Simulation summary

PaS₃ (P2₁/m) was studied in r2SCAN+rVV10, where its hole mass (at 4° from the normal to the ab plane) equals 1.1 m_e, its hole mass (along b) equals 2.1 m_e and its hole mass (at 4° from a) equals 4.7 m_e. cubic YZn (100) on a bcc Mo (100) substrate was studied in r2SCAN+rVV10, where its work of separation equals 3.97 J/m², its shortest distance across equals 2.55 Å and its contact potential equals 0.30 eV. Within r²SCAN, Pt₆CuAl₅ (Immm) is found to have an interband ε2 (3 eV) of 13 and an interband ε2 (5 eV) of 6.3. Within HSE, Y₂Sc₂AlN₅ (Immm) is found to have a calculated smallest direct gap of 1.750 eV. rhodonite (MnSiO₃) (at 600 kelvin) was studied in r2SCAN+U, where its cubic forces at classical thermal displacements percent of harmonic equals 20, its four phonon percent of heat carrying phonons scattering equals 21 and its tunnelling percent of conductivity equals 62. KZnPdCl₆ (C2) was studied in r2SCAN+rVV10, where its distance to the next valence band of its spin equals 0.86 eV. Within HSE06 + spin-orbit coupling, n-type carriers in Ba₂MgBi₂ (Cmc2₁) is found to have a highest power factor over relaxation time (with a coefficient of at least 100 microvolt per K, 300 K) of 3.3 ×10¹⁰ W/(m K² s). Within r2SCAN+rVV10, C₁₃H₁₈N₂O₄S (P1̄) is found to have a formation energy of -0.2 eV/atom. Sr₂ZnO₂IBr (I4mm) was studied in r2SCAN+rVV10, where its quadrupole coupling size (O) equals 3.80 MHz, its highest NQR line (O) equals 1.10 MHz, its field gradient Vzz (I) equals 9.16 ×10²¹ V/m², its field gradient's asymmetry (I) equals 0.00, its quadrupole coupling size (I) equals 152 MHz and its highest NQR line (I) equals 45.7 MHz. V(Bi)⁰ in CoCuSnBi (P3m1) (36-atom host supercell) was studied in HSEsol, where its density of states within about 0.4 eV of the Fermi level equals 0.450 states/eV per atom. C₆H₁₄Ge₃N₂O₆ (P2₁2₁2) was studied in r2SCAN+rVV10, where its layer thickness between outermost nuclei equals 15.66 Å, its layer spacing in the crystal equals 14.63 Å and its shortest contact between layers equals 2.28 Å. BaCaMnO4 (I4mm) was studied in PBEsol+U, where its largest spin moment on one atom equals 3.003 μB. Within GGA-PBEsol, the NbW (010) surface (Cmmm) (t_film = 9.1 Å) is found to have a work function of 4.7 eV. Within r²SCAN, Au₃Sb (Pmmn) is found to have an interband ε2 (3 eV) of 11 and an interband ε2 (5 eV) of 5.1. Within r²SCAN, Rb₃KSb₂O₅ (Cm) is found to have a mean Bader basin volume (Rb) of 27.3 Å³, a mean Bader basin volume (K) of 21.2 Å³, a mean Bader basin volume (Sb) of 29.4 Å³ and a mean Bader basin volume (O) of 18.9 Å³. Ni substituting for Rh in TaMn4Rh (F-43m) (1 in 4) was studied in AM05 (remark: doubtful: it includes the strain energy of another functional's geometry), where its substitution energy equals 0.7 eV. Within GGA-PBEsol, the Ca₄ZnO₅ (100) surface (I4) (t_film = 11.0 Å) is found to have a calculated band gap of 2.5 eV. Within r²SCAN, SrMnCoP2 (I-4m2) is found to have a magnetic moment of 0.4 μB/atom. Within r²SCAN, NbMoGaC (P3̄m1) is found to have an absorption of a small sphere in water (400 to 700 nm) of 11 μm²/μm³ and an absorption of a small sphere in water (700 to 1350 nm) of 5.2 μm²/μm³. Within r2SCAN+DMFT at 600 K with U = 2 eV and J = 0.58 eV, Rh₄TcO₈ (R3̄m) (u: 2.0, j: 0.58, double counting: following, bands: r2scan, kelvin: 600) is found to have a magnetic ions' share of the states at the poorer edge of the gap by DMFT, taken as 0 if there is no gap or a wide band sets it of 24 %. Y₂AgP₂O (C2/m) was studied in r2SCAN shifted to the HSE06 gap, where its refractive index at 589 nm (along b) equals 3.37, its refractive index at 589 nm (at 30° from a) equals 4.01 and its refractive index at 589 nm (at 15° from c) equals 4.09. the SrZnO₂ (100) surface (Pna2₁) (t_film = 9.4 Å) was studied in GGA-PBEsol, where its surface electron affinity equals 1.7 eV. Y₈Al (I4/mmm) was studied in r²SCAN, where its volume equals 31 Å³/atom. Within r2SCAN+rVV10, KLaS2 (R-3m) (at 600 K) is found to have a frequency below which heat is carried in 100 nm grains (50%) of 71 cm-1 and a frequency below which heat is carried in 100 nm grains (90%) of 123 cm-1.